DFT results

Task: estimate the r2SCAN+rVV10 result for molybdenum diselenide monolayer supported on tantalum(111).
Answer: unrelaxed work of separation 1.867 J/m², spacing 2.045 Å, work function of the contact 3.711 eV and change of vacuum level on adding the sheet 0.746 eV

Q: What does r2SCAN+rVV10 give for MoSSe monolayer (Se side down) supported on titanium(11-20) (remark: the sheet didn't stay whole)?
A: The unrelaxed work of separation is 3.78 J/m², the spacing is 2.06 Å, the work function of the contact is 3.33 eV and the change of vacuum level on adding the sheet is 2.01 eV.

Task: estimate the r2SCAN+rVV10 result for platinum diselenide monolayer supported on purple plague (111).
Answer: unrelaxed work of separation 0.916 J/m², spacing 2.35 Å and work function of the contact 4.50 eV

Task: estimate the r2SCAN+rVV10 result for molybdenum diselenide monolayer supported on niobium disulfide.
Answer: unrelaxed work of separation 0.372 J/m², spacing 3.16 Å, work function of the contact 6.29 eV and change of vacuum level on adding the sheet -0.714 eV

Task: estimate the r2SCAN+rVV10 result for hafnium disulfide monolayer supported on aluminum(111).
Answer: unrelaxed work of separation 0.508 J/m², spacing 2.832 Å, work function of the contact 4.111 eV and change of vacuum level on adding the sheet 0.981 eV

Q: What does r2SCAN+rVV10 give for tungsten disulfide monolayer supported on palladium(100)?
A: The unrelaxed work of separation is 1.506 J/m², the spacing is 2.237 Å, the work function of the contact is 5.162 eV and the change of vacuum level on adding the sheet is -0.280 eV.

Task: estimate the r2SCAN+rVV10 result for monolayer antimonene on Au(100).
Answer: unrelaxed work of separation 1.072 J/m², spacing 2.441 Å, work function of the contact 5.147 eV and change of vacuum level on adding the sheet -0.835 eV

Q: What does r2SCAN+rVV10 give for molybdenum ditelluride monolayer supported on zirconium silicon sulfide?
A: The unrelaxed work of separation is 0.308 J/m², the spacing is 3.50 Å, the work function of the contact is 4.82 eV and the change of vacuum level on adding the sheet is -0.0410 eV.

Q: What does r2SCAN+rVV10 give for monolayer α-In2Se3 (octahedral In down) on TaSe2?
A: The unrelaxed work of separation is 0.253 J/m², the spacing is 3.404 Å, the work function of the contact is 5.613 eV and the change of vacuum level on adding the sheet is -1.346 eV.

Task: estimate the r2SCAN+rVV10 result for monolayer MoSe2 on TaSe2.
Answer: unrelaxed work of separation 0.311 J/m², spacing 3.42 Å, work function of the contact 5.61 eV and change of vacuum level on adding the sheet -0.205 eV

Q: What does r2SCAN+rVV10 give for germanium monosulfide monolayer supported on gold(110)?
A: The unrelaxed work of separation is 1.061 J/m², the spacing is 2.349 Å, the work function of the contact is 5.065 eV and the change of vacuum level on adding the sheet is -0.725 eV.

Q: What does r2SCAN+rVV10 give for monolayer SnSe on Co(0001) (remark: the sheet didn't stay whole)?
A: The unrelaxed work of separation is 2.721 J/m², the work function of the contact is 5.110 eV and the change of vacuum level on adding the sheet is -0.049 eV.

Q: What does r2SCAN+rVV10 give for lead iodide monolayer supported on palladium ditelluride?
A: The unrelaxed work of separation is 0.195 J/m², the spacing is 3.66 Å, the work function of the contact is 4.796 eV and the change of vacuum level on adding the sheet is -0.138 eV.

Task: estimate the r2SCAN+rVV10 result for phosphorene monolayer supported on indium(001).
Answer: unrelaxed work of separation 0.450 J/m², spacing 3.15 Å, work function of the contact 4.05 eV and change of vacuum level on adding the sheet 0.295 eV

Task: estimate the r2SCAN+rVV10 result for molybdenum diselenide monolayer supported on tungsten disilicide (110).
Answer: unrelaxed work of separation 0.872 J/m², spacing 2.737 Å, work function of the contact 4.264 eV and change of vacuum level on adding the sheet 0.133 eV

Task: estimate the r2SCAN+rVV10 result for tin diselenide monolayer supported on niobium(110) (remark: the sheet didn't stay whole).
Answer: unrelaxed work of separation 6.09 J/m², spacing 1.88 Å, work function of the contact 4.62 eV and change of vacuum level on adding the sheet 1.03 eV

Q: What does r2SCAN+rVV10 give for monolayer arsenene on Cd(0001)?
A: The unrelaxed work of separation is 0.438 J/m², the spacing is 3.168 Å and the work function of the contact is 3.945 eV.

Task: estimate the r2SCAN+rVV10 result for α-In2Se3 monolayer (octahedral indium down) supported on Td-MoTe2.
Answer: unrelaxed work of separation 0.276 J/m², spacing 3.276 Å, work function of the contact 4.715 eV and change of vacuum level on adding the sheet -0.797 eV

Task: estimate the r2SCAN+rVV10 result for gallium(II) sulfide monolayer supported on bismuth(01-12).
Answer: unrelaxed work of separation 0.261 J/m², spacing 3.47 Å, work function of the contact 4.14 eV and change of vacuum level on adding the sheet 0.0223 eV

Q: What does r2SCAN+rVV10 give for phosphorene monolayer supported on aluminum(111)?
A: The unrelaxed work of separation is 0.691 J/m², the spacing is 2.70 Å and the work function of the contact is 4.09 eV.

Q: What does r2SCAN+rVV10 give for monolayer MoSe2 on Ti(10-10) (remark: the sheet didn't stay whole)?
A: The unrelaxed work of separation is 2.558 J/m², the spacing is 1.847 Å, the work function of the contact is 3.968 eV and the change of vacuum level on adding the sheet is 0.676 eV.

Task: estimate the r2SCAN+rVV10 result for indium monoselenide monolayer supported on magnesium(0001) (remark: the sheet didn't stay whole).
Answer: unrelaxed work of separation 1.00 J/m², spacing 2.73 Å, work function of the contact 3.85 eV and change of vacuum level on adding the sheet 0.666 eV